First-principles data

## NaCaGdF6 (P3, trigonal)
r²SCAN results
hole eff. mass (ab plane): 30 mₑ
m_h* along c: 8.4 mₑ

## CaGaGe (Pnma, orthorhombic)
r²SCAN results
imaginary part of the dielectric constant due to interband transitions at 3 eV: 20
imaginary part of the dielectric constant due to interband transitions at 5 eV: 5.7

## InAl2AsBi2 (P3m1, trigonal)
HSE06 results
single-crystal elastic constant C33: 97.39 GPa
single-crystal elastic constant C44: 22.69 GPa
VRH Poisson's ratio: 0.278
polycrystalline P-wave velocity: 3.683 km s⁻¹
transverse acoustic velocity v_T in polycrystalline form: 2.041 km s⁻¹
θ_D from the mean sound velocity: 216.1 K

## cesium hexafluorobismuthate (CsBiF6) (Fm-3m, cubic)
HSE06 results
calculated direct band gap: 5.82 eV
calculated E_g (with SOC): 5.60 eV

## V12Ge3As (Pmmm)
r²SCAN results
N(E_F): 1.30 per eV per atom

## Cr9CoB6 (I4/m)
r²SCAN results
elastic constant C11: 452 GPa
elastic constant C12: 50.8 GPa
elastic constant C13: 108 GPa
elastic constant C33: 420 GPa
elastic constant C44: 211 GPa
elastic constant C66: 198 GPa

## Tl2HgZrCl6 (R3)
r2SCAN+rVV10 results
zirconium electric field gradient (V_zz): -0.52 ×10²¹ V/m²
electric field gradient asymmetry η at the zirconium nucleus: 0.00
Zr NQCC (absolute value): 2.23 MHz
highest pure quadrupole resonance frequency of zirconium: 0.669 MHz

## C5H6N2O5 (P-1, triclinic), at a pressure of 2 GPa
G0W0+BSE results
binding energy E_b of the lowest-energy direct exciton: 1.697 eV
lowest bright exciton energy: 3.985 eV
n at 589 nm including e–h interaction: 1.770

## Na4NiIn3O8 (R-3m, rhombohedral)
r2SCAN+U results
formation energy: -1.76 eV atom⁻¹

## SrCa3Mn2O8 (P4mm, tetragonal)
r2SCAN+U results
conduction-band effective mass: 0.43 mₑ

## Rb2SnBr2F4 (I4/mmm)
HSE06 results
calculated E_gap: 4.93 eV

## Na2PaPuS4 (P2/m, monoclinic)
r²SCAN results
saturation magnetisation μ_0M_s: 0.43 T
spin polarization of the density of states at the Fermi level: 100 %

## YMg4Pt2 (P42/mnm, tetragonal)
r²SCAN results
avg. Bader charge (Y): 1.76 e
avg. Bader charge (Mg): 1.46 e
avg. Bader charge (Pt): -3.80 e

## Al5C3N(0001) [P63/mmc] on a SrZn2As2(0001) [P-3m1] substrate
r2SCAN+rVV10 results
W_sep: 0.741 J m⁻²
shortest interfacial contact distance: 2.35 angstrom
interfacial dipole energy: -1.08 eV

## CaRhSi (P4/nmm, tetragonal)
HSE06 results
average DOS within approximately ±0.2 eV of the Fermi level: 0.355 states/eV per atom

## CdHfN2 (I41/amd, tetragonal)
HSE06 results
formation energy: -0.77 eV atom⁻¹

## BeSiS3 (C2221, orthorhombic), bands: hse06, direction: fastest, kelvin: 300, field: 20, length: 50, height: 0.4
ensemble Monte Carlo (on r2SCAN's valleys corrected by HSE06, with an input set by hand) results
remark: with an input chosen by hand
peak electron drift velocity: 1.75 10⁷ cm/s
field strength at which the electron drift velocity rises to 90% of its maximum: 110 kV/cm
percentage fall in electron velocity from its maximum on doubling the field: 17 %
electron drift velocity v_d at E = 20 kV/cm: 0.63 10⁷ cm/s
average electron energy at 20 kV/cm: 0.044 eV
electron ⟨v⟩ over the first 50 nm travelled at F = 20 kV/cm: 0.53 10⁷ cm/s

## Ba8As3P2 (P2/m)
r2SCAN+rVV10 results
B/G: 2.46
compressional wave velocity: 2.77 km s⁻¹
S-wave velocity V_S: 1.42 km s⁻¹
Debye sound velocity v_D: 1.59 km s⁻¹
θ_D: 137 K
theoretical minimum κ_L: 0.26 W m⁻¹ K⁻¹

## Cs2CuSb (Cmcm)
r2SCAN+SOC results
r2SCAN+SOC band gap: 1.41 eV

## Mn3In2Br8 (C2/m)
r2SCAN+U+rVV10 results
E_hull: 48 meV per atom
volumetric mass density: 4.21 g/cm3

## Zr6MoSb2 (P-62m, hexagonal)
r²SCAN results
density of states at the Fermi energy including spin-orbit interaction: 0.62 per eV per atom

## MgHg2Zn3Se6 (Pmm2, orthorhombic)
HSE06 results
atomic volume: 25.7 A^3/atom

## CuInMo2O8 (C2/c, monoclinic), 300 K
r²SCAN results
median group velocity of heat-carrying phonons along the direction of highest thermal conductivity: 2.2 km s⁻¹
τ_median of heat carriers along the axis of largest κ: 5.0 ps

## NiGa2 (I4/mmm, tetragonal)
r²SCAN results
average volume of nickel atoms by Bader partitioning: 13.7 Å3
average volume of gallium atoms by Bader partitioning: 15.4 Å3